Computed values

- Ag$_2$GaSe$_3$ [No. 9]: r2SCAN+rVV10 E$_{hull}$ 70 meV atom⁻¹, cohesive energy per atom 3.22 eV/atom, density of states at the Fermi energy 0.57 per eV per atom, bare Sommerfeld coefficient 8.10 mJ/(mol K²), crystal density 5.83 g/cm3
- ScHf$_4$P$_5$ [No. 166]: r2SCAN E$_{hull}$ 47 meV atom⁻¹, cohesive energy per atom 6.09 eV/atom, density of states at the Fermi energy 0.35 per eV per atom, bare Sommerfeld coefficient 8.3 mJ/(mol K²), crystal density 8.44 g/cm3, ΔE$_f$ with SOC -1.445 eV/atom
- Ca$_2$Zn$_3$Ga$_2$ [No. 12]: r2SCAN E$_{hull}$ 70 meV atom⁻¹, cohesive energy per atom 2.41 eV/atom, density of states at the Fermi energy 0.42 per eV per atom, bare Sommerfeld coefficient 6.93 mJ/(mol K²), crystal density 4.94 g/cm3
- La4Au3Zn [Pmm2]: r2SCAN E$_{hull}$ 16 meV atom⁻¹, cohesive energy per atom 4.17 eV/atom, density of states at the Fermi energy 0.70 per eV per atom, bare Sommerfeld coefficient 13.12 mJ/(mol K²), crystal density 9.08 g/cm3, ΔE$_f$ with SOC -0.764 eV/atom
- SrCu$_4$P$_2$ [No. 136]: r2SCAN E$_{hull}$ 34 meV atom⁻¹, cohesive energy per atom 3.89 eV/atom, density of states at the Fermi energy 0.19 per eV per atom, bare Sommerfeld coefficient 3.08 mJ/(mol K²), crystal density 6.38 g/cm3
- LiScPdIn [No. 216]: r2SCAN E$_{hull}$ 0.0 meV atom⁻¹, cohesive energy per atom 3.71 eV/atom, density of states at the Fermi energy 0.71 per eV per atom, bare Sommerfeld coefficient 6.64 mJ/(mol K²), crystal density 6.50 g/cm3
- CaCoAgP [No. 129]: r2SCAN E$_{hull}$ 79 meV atom⁻¹, cohesive energy per atom 3.87 eV/atom, density of states at the Fermi energy 0.51 per eV per atom, bare Sommerfeld coefficient 4.84 mJ/(mol K²), crystal density 5.36 g/cm3
- CsPtUO$_6$ [No. 74]: r2SCAN E$_{hull}$ 46 meV atom⁻¹, cohesive energy per atom 5.23 eV/atom, density of states at the Fermi energy 0.37 per eV per atom, bare Sommerfeld coefficient 7.74 mJ/(mol K²), crystal density 7.28 g/cm3, ΔE$_f$ with SOC -2.074 eV/atom
- TiTaC [C2/m]: r2SCAN E$_{hull}$ 44 meV atom⁻¹, cohesive energy per atom 7.44 eV/atom, density of states at the Fermi energy 0.48 per eV per atom, bare Sommerfeld coefficient 3.36 mJ/(mol K²), crystal density 9.95 g/cm3, ΔE$_f$ with SOC -0.692 eV/atom
- NbMnSi [No. 129]: r2SCAN E$_{hull}$ 43 meV atom⁻¹, cohesive energy per atom 5.34 eV/atom, density of states at the Fermi energy 0.49 per eV per atom, bare Sommerfeld coefficient 3.48 mJ/(mol K²), crystal density 6.87 g/cm3
- La$_2$Fe$_7$ [No. 166]: r2SCAN E$_{hull}$ 144 meV atom⁻¹, cohesive energy per atom 4.36 eV/atom, density of states at the Fermi energy 0.77 per eV per atom, bare Sommerfeld coefficient 16.29 mJ/(mol K²), crystal density 7.48 g/cm3
- CaInGaBi [No. 47]: r2SCAN+rVV10 E$_{hull}$ 123 meV atom⁻¹, cohesive energy per atom 3.00 eV/atom, density of states at the Fermi energy 0.39 per eV per atom, bare Sommerfeld coefficient 3.64 mJ/(mol K²), crystal density 7.02 g/cm3, ΔE$_f$ with SOC -0.388 eV/atom
- BaSi$_3$ [No. 194]: r2SCAN E$_{hull}$ 116 meV atom⁻¹, cohesive energy per atom 4.24 eV/atom, density of states at the Fermi energy 0.34 per eV per atom, bare Sommerfeld coefficient 3.20 mJ/(mol K²), crystal density 3.92 g/cm3
- Mg$_2$IrAl$_3$ [No. 166]: r2SCAN E$_{hull}$ 54 meV atom⁻¹, cohesive energy per atom 3.99 eV/atom, density of states at the Fermi energy 0.31 per eV per atom, bare Sommerfeld coefficient 4.32 mJ/(mol K²), crystal density 5.37 g/cm3, ΔE$_f$ with SOC -0.433 eV/atom
- La$_2$NiPt$_6$Ge [No. 12]: r2SCAN E$_{hull}$ 86 meV atom⁻¹, cohesive energy per atom 5.89 eV/atom, density of states at the Fermi energy 0.40 per eV per atom, bare Sommerfeld coefficient 9.3 mJ/(mol K²), crystal density 13.16 g/cm3, ΔE$_f$ with SOC -0.808 eV/atom
- Ba2Mg4GaGe3 [P-4m2]: r2SCAN E$_{hull}$ 41 meV atom⁻¹, cohesive energy per atom 3.03 eV/atom, density of states at the Fermi energy 0.45 per eV per atom, bare Sommerfeld coefficient 10.7 mJ/(mol K²), crystal density 4.38 g/cm3
- NbNi$_4$Pt [No. 216]: r2SCAN E$_{hull}$ 0.0 meV atom⁻¹, cohesive energy per atom 5.48 eV/atom, density of states at the Fermi energy 0.51 per eV per atom, bare Sommerfeld coefficient 7.26 mJ/(mol K²), crystal density 11.9 g/cm3, ΔE$_f$ with SOC -0.358 eV/atom
- Sc2ZrNi3 [Cmmm]: r2SCAN E$_{hull}$ 37 meV atom⁻¹, cohesive energy per atom 5.04 eV/atom, density of states at the Fermi energy 0.75 per eV per atom, bare Sommerfeld coefficient 10.62 mJ/(mol K²), crystal density 6.21 g/cm3
- Zr$_2$MoIr [No. 225]: r2SCAN E$_{hull}$ 32 meV atom⁻¹, cohesive energy per atom 6.58 eV/atom, density of states at the Fermi energy 0.84 per eV per atom, bare Sommerfeld coefficient 7.96 mJ/(mol K²), crystal density 10.92 g/cm3, ΔE$_f$ with SOC -0.553 eV/atom
- Ag$_2$AuI$_4$ [No. 111]: r2SCAN+rVV10 E$_{hull}$ 86 meV atom⁻¹, cohesive energy per atom 2.38 eV/atom, density of states at the Fermi energy 0.85 per eV per atom, bare Sommerfeld coefficient 14.07 mJ/(mol K²), crystal density 6.35 g/cm3, ΔE$_f$ with SOC -0.091 eV/atom
- Ti$_7$NiC$_5$ [No. 63]: r2SCAN E$_{hull}$ 23 meV atom⁻¹, cohesive energy per atom 6.68 eV/atom, density of states at the Fermi energy 0.28 per eV per atom, bare Sommerfeld coefficient 8.6 mJ/(mol K²), crystal density 5.11 g/cm3
- LaAl12O19 [P63mc]: r2SCAN E$_{hull}$ 68 meV atom⁻¹, cohesive energy per atom 6.41 eV/atom, density of states at the Fermi energy 0.11 per eV per atom, bare Sommerfeld coefficient 8.0 mJ/(mol K²), crystal density 4.26 g/cm3
- Rh$_2$Pt$_8$Sn [No. 12]: r2SCAN E$_{hull}$ 37 meV atom⁻¹, cohesive energy per atom 5.54 eV/atom, density of states at the Fermi energy 1.05 per eV per atom, bare Sommerfeld coefficient 27.2 mJ/(mol K²), crystal density 18.45 g/cm3, ΔE$_f$ with SOC -0.109 eV/atom
- Y$_2$Zn$_3$Ge [No. 25]: r2SCAN E$_{hull}$ 37 meV atom⁻¹, cohesive energy per atom 3.34 eV/atom, density of states at the Fermi energy 0.51 per eV per atom, bare Sommerfeld coefficient 7.26 mJ/(mol K²), crystal density 6.09 g/cm3
- Zn$_2$InGa$_9$ [No. 141]: r2SCAN E$_{hull}$ 109 meV atom⁻¹, cohesive energy per atom 2.47 eV/atom, density of states at the Fermi energy 0.32 per eV per atom, bare Sommerfeld coefficient 9.0 mJ/(mol K²), crystal density 6.46 g/cm3
- Y$_8$PtAs$_3$Te$_4$ [No. 166]: r2SCAN+rVV10 E$_{hull}$ 41 meV atom⁻¹, cohesive energy per atom 5.42 eV/atom, density of states at the Fermi energy 0.39 per eV per atom, bare Sommerfeld coefficient 14.9 mJ/(mol K²), crystal density 6.34 g/cm3, ΔE$_f$ with SOC -1.666 eV/atom
- CaMgSn$_5$ [No. 65]: r2SCAN E$_{hull}$ 160 meV atom⁻¹, cohesive energy per atom 3.00 eV/atom, density of states at the Fermi energy 0.45 per eV per atom, bare Sommerfeld coefficient 7.42 mJ/(mol K²), crystal density 5.60 g/cm3, ΔE$_f$ with SOC -0.129 eV/atom
- TlPu$_2$F$_8$ [No. 12]: r2SCAN+U E$_{hull}$ 7 meV atom⁻¹, density of states at the Fermi energy 0.74 per eV per atom, bare Sommerfeld coefficient 19.2 mJ/(mol K²), crystal density 8.10 g/cm3, total DOS at the Fermi energy calculated with SOC 0.75 per eV per atom
- Tc$_2$O$_3$Br$_4$ [No. 12]: r2SCAN+rVV10 E$_{hull}$ 18 meV atom⁻¹, cohesive energy per atom 4.08 eV/atom, density of states at the Fermi energy 0.11 per eV per atom, bare Sommerfeld coefficient 2.34 mJ/(mol K²), crystal density 4.69 g/cm3
- CaMoB$_3$ [No. 11]: r2SCAN E$_{hull}$ 4 meV atom⁻¹, cohesive energy per atom 5.70 eV/atom, density of states at the Fermi energy 0.24 per eV per atom, bare Sommerfeld coefficient 2.85 mJ/(mol K²), crystal density 4.86 g/cm3
- In$_3$Se [No. 44]: r2SCAN+rVV10 E$_{hull}$ 84 meV atom⁻¹, cohesive energy per atom 2.90 eV/atom, density of states at the Fermi energy 0.31 per eV per atom, bare Sommerfeld coefficient 2.96 mJ/(mol K²), crystal density 6.60 g/cm3
- Rb$_2$CePa$_2$Te$_6$ [No. 12]: r2SCAN+rVV10 E$_{hull}$ 36 meV atom⁻¹, cohesive energy per atom 4.45 eV/atom, density of states at the Fermi energy 0.48 per eV per atom, bare Sommerfeld coefficient 12.4 mJ/(mol K²), crystal density 5.59 g/cm3, ΔE$_f$ with SOC -1.278 eV/atom